Simulation summary

When TaFe (Pm3̄m) is calculated with DFT-r2SCAN, the plasma frequency is 5.47 eV, the rms Fermi velocity is 5.28 ×10⁵ m/s, the resistivity times mean free path is 8.91 ×10⁻¹⁶ Ω m² and the spin polarisation of current is 61 %. We ran r2SCAN+rVV10 on K8SrPo6 (I-42m) and found that its plasma frequency is 2.15 eV, its rms Fermi velocity is 4.15 ×10⁵ m/s, its resistivity times mean free path is 120 ×10⁻¹⁶ Ω m², its lowest plasma frequency is 0.31 eV, its highest plasma frequency is 3.71 eV and its resistivity times mean free path along best axis is 50.7 ×10⁻¹⁶ Ω m². We ran DFT-r2SCAN on CoPd₂Al₈ (C2/m) and found that its plasma frequency is 4.58 eV, its rms Fermi velocity is 6.91 ×10⁵ m/s, its resistivity times mean free path is 17.7 ×10⁻¹⁶ Ω m², its lowest plasma frequency is 3.96 eV, its highest plasma frequency is 5.48 eV and its resistivity times mean free path along best axis is 13.3 ×10⁻¹⁶ Ω m². We ran DFT-r2SCAN on SrMgCuSn₂ (I4̄m2) and found that its plasma frequency is 4.22 eV, its rms Fermi velocity is 8.80 ×10⁵ m/s, its resistivity times mean free path is 24.6 ×10⁻¹⁶ Ω m², its lowest plasma frequency is 3.39 eV, its highest plasma frequency is 4.58 eV and its resistivity times mean free path along best axis is 21.4 ×10⁻¹⁶ Ω m². When Ba2AlGe3 (Fmmm) is calculated with DFT-r2SCAN, the plasma frequency is 3.51 eV, the rms Fermi velocity is 5.26 ×10⁵ m/s, the resistivity times mean free path is 22.8 ×10⁻¹⁶ Ω m², the lowest plasma frequency is 1.95 eV, the highest plasma frequency is 4.21 eV and the resistivity times mean free path along best axis is 16.6 ×10⁻¹⁶ Ω m². When AgZn4Ga4 (I4/mmm) is calculated with DFT-r2SCAN, the plasma frequency is 9.60 eV, the rms Fermi velocity is 13.5 ×10⁵ m/s, the resistivity times mean free path is 7.80 ×10⁻¹⁶ Ω m², the lowest plasma frequency is 9.18 eV, the highest plasma frequency is 10.39 eV and the resistivity times mean free path along best axis is 6.56 ×10⁻¹⁶ Ω m². We ran DFT-r2SCAN on HfTi₅Fe₄ (P4/mmm) and found that its plasma frequency is 3.11 eV, its rms Fermi velocity is 3.03 ×10⁵ m/s, its resistivity times mean free path is 17.6 ×10⁻¹⁶ Ω m², its lowest plasma frequency is 2.00 eV, its highest plasma frequency is 3.54 eV and its resistivity times mean free path along best axis is 13.6 ×10⁻¹⁶ Ω m². We ran DFT-r2SCAN on Y₃MgIr₈ (R3m) and found that its plasma frequency is 2.79 eV, its rms Fermi velocity is 2.61 ×10⁵ m/s, its resistivity times mean free path is 18.0 ×10⁻¹⁶ Ω m², its lowest plasma frequency is 2.63 eV, its highest plasma frequency is 2.87 eV and its resistivity times mean free path along best axis is 17.0 ×10⁻¹⁶ Ω m². When Au₂ZnGa₂ (P3̄m1) is calculated with DFT-r2SCAN, the plasma frequency is 6.07 eV, the rms Fermi velocity is 10.1 ×10⁵ m/s, the resistivity times mean free path is 13.9 ×10⁻¹⁶ Ω m², the lowest plasma frequency is 6.06 eV, the highest plasma frequency is 6.07 eV and the resistivity times mean free path along best axis is 13.1 ×10⁻¹⁶ Ω m². When CaCu₉Al₄ (I4/mcm) is calculated with DFT-r2SCAN, the plasma frequency is 4.42 eV, the rms Fermi velocity is 4.93 ×10⁵ m/s, the resistivity times mean free path is 13.4 ×10⁻¹⁶ Ω m², the lowest plasma frequency is 4.11 eV, the highest plasma frequency is 4.98 eV and the resistivity times mean free path along best axis is 11.0 ×10⁻¹⁶ Ω m². We ran DFT-r2SCAN on Mn2InC (P63/mmc) and found that its plasma frequency is 2.67 eV, its rms Fermi velocity is 3.62 ×10⁵ m/s, its resistivity times mean free path is 28.6 ×10⁻¹⁶ Ω m², its lowest plasma frequency is 2.06 eV, its highest plasma frequency is 2.93 eV and its resistivity times mean free path along best axis is 23.9 ×10⁻¹⁶ Ω m². When YNi₁₂B₆ (R3̄m) is calculated with DFT-r2SCAN, the plasma frequency is 3.32 eV, the rms Fermi velocity is 3.01 ×10⁵ m/s, the resistivity times mean free path is 13.9 ×10⁻¹⁶ Ω m², the lowest plasma frequency is 3.20 eV, the highest plasma frequency is 3.55 eV and the resistivity times mean free path along best axis is 12.4 ×10⁻¹⁶ Ω m². We ran r2SCAN+rVV10 on La₈Bi₃As₃ (C2) and found that its plasma frequency is 1.52 eV, its rms Fermi velocity is 1.87 ×10⁵ m/s, its resistivity times mean free path is 43.1 ×10⁻¹⁶ Ω m², its lowest plasma frequency is 1.33 eV, its highest plasma frequency is 1.81 eV and its resistivity times mean free path along best axis is 31.5 ×10⁻¹⁶ Ω m². When Sc₄C₂TeSe (P6̄m2) is calculated with DFT-r2SCAN, the plasma frequency is 2.67 eV, the rms Fermi velocity is 4.99 ×10⁵ m/s, the resistivity times mean free path is 37.6 ×10⁻¹⁶ Ω m², the lowest plasma frequency is 0.46 eV, the highest plasma frequency is 3.26 eV and the resistivity times mean free path along best axis is 25.7 ×10⁻¹⁶ Ω m². When CsAm₂Cl₈ (C2/m) is calculated with r2SCAN+rVV10, the plasma frequency is 0.51 eV, the rms Fermi velocity is 0.67 ×10⁵ m/s, the resistivity times mean free path is 139 ×10⁻¹⁶ Ω m², the lowest plasma frequency is 0.43 eV, the highest plasma frequency is 0.58 eV and the resistivity times mean free path along best axis is 111 ×10⁻¹⁶ Ω m². We ran DFT-r2SCAN on Ba₂InAl₇ (P4̄m2) and found that its plasma frequency is 3.71 eV, its rms Fermi velocity is 7.68 ×10⁵ m/s, its resistivity times mean free path is 29.4 ×10⁻¹⁶ Ω m², its lowest plasma frequency is 1.86 eV, its highest plasma frequency is 4.35 eV and its resistivity times mean free path along best axis is 22.0 ×10⁻¹⁶ Ω m². We ran DFT-r2SCAN on ZnP₃ (Pmmn) and found that its plasma frequency is 4.46 eV, its rms Fermi velocity is 13.8 ×10⁵ m/s, its resistivity times mean free path is 34.1 ×10⁻¹⁶ Ω m², its lowest plasma frequency is 0.38 eV, its highest plasma frequency is 7.70 eV and its resistivity times mean free path along best axis is 11.4 ×10⁻¹⁶ Ω m². We ran r2SCAN+rVV10 on MnSbO (P4/nmm) and found that its plasma frequency is 4.72 eV, its rms Fermi velocity is 7.70 ×10⁵ m/s, its resistivity times mean free path is 18.9 ×10⁻¹⁶ Ω m², its lowest plasma frequency is 0.20 eV, its highest plasma frequency is 5.78 eV and its resistivity times mean free path along best axis is 12.6 ×10⁻¹⁶ Ω m². When Ag₈Ga₆Sn (R3̄) is calculated with DFT-r2SCAN, the plasma frequency is 5.95 eV, the rms Fermi velocity is 8.74 ×10⁵ m/s, the resistivity times mean free path is 12.9 ×10⁻¹⁶ Ω m², the lowest plasma frequency is 5.86 eV, the highest plasma frequency is 6.11 eV and the resistivity times mean free path along best axis is 12.6 ×10⁻¹⁶ Ω m². When Ba2AuZn4Ge3 (P-4m2) is calculated with DFT-r2SCAN, the plasma frequency is 3.68 eV, the rms Fermi velocity is 6.05 ×10⁵ m/s, the resistivity times mean free path is 27.1 ×10⁻¹⁶ Ω m², the lowest plasma frequency is 2.38 eV, the highest plasma frequency is 4.18 eV and the resistivity times mean free path along best axis is 21.7 ×10⁻¹⁶ Ω m². When Mg3Pd2Cu (Cmmm) is calculated with DFT-r2SCAN, the plasma frequency is 7.31 eV, the rms Fermi velocity is 9.66 ×10⁵ m/s, the resistivity times mean free path is 9.45 ×10⁻¹⁶ Ω m², the lowest plasma frequency is 6.44 eV, the highest plasma frequency is 7.81 eV and the resistivity times mean free path along best axis is 8.70 ×10⁻¹⁶ Ω m². When Hf2CrNi (P4/mmm) is calculated with DFT-r2SCAN, the plasma frequency is 4.56 eV, the rms Fermi velocity is 3.96 ×10⁵ m/s, the resistivity times mean free path is 10.0 ×10⁻¹⁶ Ω m², the lowest plasma frequency is 4.56 eV, the highest plasma frequency is 4.57 eV and the resistivity times mean free path along best axis is 9.96 ×10⁻¹⁶ Ω m². When Ba2Ni4CuSi4 (C2/m) is calculated with DFT-r2SCAN, the plasma frequency is 3.42 eV, the rms Fermi velocity is 3.62 ×10⁵ m/s, the resistivity times mean free path is 17.3 ×10⁻¹⁶ Ω m², the lowest plasma frequency is 2.07 eV, the highest plasma frequency is 4.61 eV and the resistivity times mean free path along best axis is 10.2 ×10⁻¹⁶ Ω m². When Sc₄PdAg₂Al (R3̄m) is calculated with DFT-r2SCAN, the plasma frequency is 4.05 eV, the rms Fermi velocity is 4.06 ×10⁵ m/s, the resistivity times mean free path is 12.9 ×10⁻¹⁶ Ω m², the lowest plasma frequency is 3.50 eV, the highest plasma frequency is 4.30 eV and the resistivity times mean free path along best axis is 11.6 ×10⁻¹⁶ Ω m².